Calculated properties

## Tl4Te3S8 (space group R-3m)
GGA-PBE results
mass density: 6.02 g/cm³
energy relative to competing phases: 119 meV atom⁻¹
cohesive energy of the solid: 2.71 eV/atom
density of states at the Fermi energy: 0.19 per eV per atom